Calculated properties

With HSE06 hybrid DFT, we obtain for a defect pair of fluorine substituting for oxygen and germanium substituting for lanthanum in hexagonal lanthana (remark: shallow levels aren't counted) a highest stable charge state q_max of 2 e and a lowest stable charge state of -4 e.

With HSE06 hybrid DFT, we obtain for a defect pair of sulfur substituting for oxygen and a silicon vacancy defect in alpha-quartz silicon dioxide (remark: shallow levels aren't counted) a highest stable charge state q_max of 2 e.

With HSE06 hybrid DFT, we obtain for P on Si's site next to interstitial H in zinc-blende SiGe in F-43m (an ordered alloy) (remark: P_Si–H_i(+2) can rearrange into a lower defect; shallow levels aren't counted) a highest stable charge state q_max of 2 e.

With HSE06 hybrid DFT, we obtain for F on O's site next to Zn on Ga's site in β-Ga2O3 in C2/m (remark: shallow levels aren't counted) a highest stable charge state q_max of 1 e and a lowest stable charge state of 0 e.

With HSE06 hybrid DFT, we obtain for B on Si's site next to Hf on Si's site in β-Si3N4 in P63/m (remark: shallow levels aren't counted) a highest stable charge state q_max of 0 e.

Calculations on P on Ge's site in alpha-quartz GeO2 in P3121 with HSE06 hybrid DFT (remark: shallow levels aren't counted) yield a highest stable charge state q_max of 1 e.

With HSE06 hybrid DFT, we obtain for a defect pair of magnesium substituting for hafnium and strontium substituting for hafnium in o-hafnia in Pca21, No. 29 (remark: the host may rearrange around Mg_Hf–Sr_Hf(0); shallow levels aren't counted) a highest stable charge state q_max of 0 e.

With HSE06 hybrid DFT, we obtain for a defect pair of a substitutional nitrogen dopant and a substitutional oxygen dopant in cubic diamond (carbon) (remark: shallow levels aren't counted) a highest stable charge state q_max of 1 e and a lowest stable charge state of -1 e.

Calculations on C on N's site in h-BN in P63/mmc with HSE06 hybrid DFT (remark: shallow levels aren't counted) yield a highest stable charge state q_max of 1 e and a lowest stable charge state of -1 e.

Calculations on an arsenic-on-gallium antisite in gallium(III) arsenide with HSE06 hybrid DFT (remark: shallow levels aren't counted) yield a highest stable charge state q_max of 2 e and a lowest stable charge state of 0 e.

Calculations on a defect pair of chlorine substituting for sulfur and a sulfur vacancy defect in tungstenite (tungsten disulphide) in P63/mmc, No. 194 with HSE06 hybrid DFT (remark: shallow levels aren't counted) yield a highest stable charge state q_max of 1 e and a lowest stable charge state of -1 e.

With HSE06 hybrid DFT, we obtain for a defect pair of boron substituting for carbon and fluorine at an interstitial site in 4H-silicon carbide in P63mc, No. 186 (remark: B_C–F_i(+4) may not be converged; shallow levels aren't counted) a highest stable charge state q_max of 4 e.

Calculations on a defect pair of silicon substituting for hafnium and tantalum substituting for hafnium in ordered Hf0.5Zr0.5O2 in Pc, No. 7 (ordered alloy structure) with HSE06 hybrid DFT (remark: shallow levels aren't counted) yield a highest stable charge state q_max of 2 e.

Calculations on a defect pair of aluminum substituting for zinc and an indium vacancy defect in IGZO in P2/m, No. 10 (ordered alloy structure) with HSE06 hybrid DFT (remark: Al_Zn–v_In(+1) can rearrange into a lower defect; the host may rearrange around Al_Zn–v_In(+1); Al_Zn–v_In can rearrange into a lower defect; shallow levels aren't counted) yield a highest stable charge state q_max of 1 e.

With HSE06 hybrid DFT, we obtain for Ge on Zr's site next to a vacancy of O in monoclinic ZrO2 in P21/c (remark: shallow levels aren't counted) a highest stable charge state q_max of 2 e and a lowest stable charge state of -2 e.